DFT results

r²SCAN predicts that CaTa2O3(PO4)2 (No. 15) has a hole Fröhlich coupling constant of 6.02 and a ⟨ħω_LO⟩ of 79 meV.
r²SCAN gives Li3Sr2C6O6N6F (No. 176) a hole Fröhlich coupling constant of 7.28 and a ⟨ħω_LO⟩ of 54 meV.
r2SCAN+rVV10 and r2SCAN gives Al2SbAs (No. 122) a hole Fröhlich coupling constant of 0.207, a h⁺ polaron binding energy of 9.4 meV and a ⟨ħω_LO⟩ of 45 meV.
r²SCAN gives Lu2TiO5 (No. 62) a hole Fröhlich coupling constant of 4.32, a h⁺ polaron binding energy of 331 meV and a ⟨ħω_LO⟩ of 72 meV.
r²SCAN predicts that BaTa2N4 (Cc) has a hole Fröhlich coupling constant of 3.81, a h⁺ polaron binding energy of 201 meV, a polaronic hole mass of 9.5 m₀ and a ⟨ħω_LO⟩ of 50 meV.
r2SCAN+rVV10 and r2SCAN predicts that ZnBeTe2 (No. 8) has a hole Fröhlich coupling constant of 0.386, a h⁺ polaron binding energy of 13 meV, a polaronic hole mass of 0.35 m₀ and a ⟨ħω_LO⟩ of 34 meV.
r²SCAN predicts that Ca2ZrTiGe2O10 (No. 2) has a hole Fröhlich coupling constant of 4.78, a h⁺ polaron binding energy of 381 meV and a ⟨ħω_LO⟩ of 74 meV.
r²SCAN predicts that Ba2Zn3As2O2 (No. 139) has a hole Fröhlich coupling constant of 1.18, a h⁺ polaron binding energy of 36 meV, a polaronic hole mass of 0.53 m₀ and a ⟨ħω_LO⟩ of 31 meV.